DFT results

Calculations on CsHgBrICl (space group P2₁/m) with SevenNet-0 (machine-learned potential) (remark: doubtful: it relaxed to a cell whose proportions differ from the given one's by over 8%) yield a volume of the unit cell of 483.2 Å³, a number of atoms in the cell of 10 and a volume per atom of 48.32 Å³.